First-principles data

| compound | symmetry | method | result |
|---|---|---|---|
| Ba10Cu15O32Y5 | #2 | r2SCAN+U | cell volume V (Z = 1) 883.5 Å³ |
| CdF6InRb | #149 | DFT (PBEsol) | cell volume V 172.7 Å³; number of formula units Z 1 |
| Cl6FeMo | #146 | r2SCAN+U+rVV10 | cell volume V (hexagonal axes, 24 atoms) 569.8 Å³ |
| S2SeTe3Ti3 | #146 | r2SCAN+D3(BJ) | cell volume V (hexagonal axes, Z = 3) 638.6 Å³ |
| Na2PtSb2 | Cmmm | r2SCAN+rVV10 | cell volume V 263.9 Å³; number of formula units Z 2 |
| TaNbCu3In3 | P4mm | PET-OMAD-S (machine-learned potential) | cell volume V (Z = 1) 134.4 Å³; volume per atom 16.79 Å³ |
| beta-tin-type InSb | - | r2SCAN meta-GGA | cell volume V (Z = 2) 110.3 Å³ |
| V2O5 | Cmmm | DFT (PBEsol) | cell volume V 157.7 Å³; number of atoms in the cell 14 |